nickel disilicide (Cmce) / vdW-DF2 / E_f: 0.0 eV per atom; vs experiment: NiSi2 (Fm-3m): formation enthalpy = -87 kJ/mol
potassium silver uranium sulfide (K2Ag2US4) (C2/m) / DFT (r2SCAN) / K-site Vzz: -0.81 ×10²¹ V/m² / EFG asymmetry (K): 0.63 / size of the K NMR quadrupolar coupling CQ: 1.19 MHz / highest NQR transition frequency for K: 0.631 MHz / Ag-site Vzz: 2.70 ×10²¹ V/m² / EFG asymmetry (Ag): 0.44
rubidium zinc cobalt oxide (Rb6ZnCoO5) (Cm) / r2SCAN+U / net magnetization: 0.2 μB per atom
hexagonal Ga2S3 (P61), O on S's site, site 6a at 0.01 0.67 0.71, in the growth that favours it most / r2SCAN with HSE06 band edges / E_form at the VBM (q = +2): 1.31 eV / E_form at the VBM (q = +1): 0.33 eV / E_form at the VBM (q = 0): 0.52 eV / E_form at the VBM (q = -1): 3.72 eV / E_form at the VBM (q = -2): 6.39 eV
Mn2VPO7 (Cm), Zn substituting for Mn, 1 in 8 / optPBE-vdW (remark: doubtful: it includes the strain energy of another functional's geometry) / substitutional energy: 0.3 eV
Cs2InAs (Amm2) / PBE0-1/3 / cell volume per atom: 44 A^3/atom
CsKAsP2 (Fmmm) / r2SCAN+rVV10 / E_f: -0.6 eV per atom
IrZn gate on a-HfO2 / r2SCAN with HSE06 band edges (remark: a learned potential made the glass; doubtful) / p-SBH: 3.87 eV
Sc4GeSbSe2 (P2/m) / DFT (r2SCAN) / average Bader volume per Sc atom: 11.7 Å3 / average Bader volume per Ge atom: 31.5 Å3 / average Bader volume per Sb atom: 35.5 Å3 / average Bader volume per Se atom: 30.8 Å3
barium palladium silver boride (Ba2Pd6AgB) (R-3m) / DFT (r2SCAN) / Ba-site Vzz: -0.23 ×10²¹ V/m² / EFG asymmetry (Ba): 0.00 / size of the Ba NMR quadrupolar coupling CQ: 1.32 MHz / highest NQR transition frequency for Ba: 0.659 MHz / Pd-site Vzz: -7.07 ×10²¹ V/m² / EFG asymmetry (Pd): 0.38
2D heterostructure W0.25Mo0.75Te2/ZrSeS / r2SCAN+rVV10 (remark: unreliable, as it has next to no gap) / E_bind: 15.5 meV/Å^2 / interlayer distance: 3.58 angstrom / interface dipole (ID): -0.185 eV
InAl5SbAs5 (P3m1), under 2 GPa pressure / hybrid DFT (HSE06) / absorption edge at α = 10 μm⁻¹: 3.284 eV / reflectivity at 589 nm: 26.93 % / refractive index at 589 nm: 3.157 / extinction coefficient k at 589 nm: 0.020 / refractive index at 193 nm: 1.732 / extinction coefficient k at 193 nm: 2.838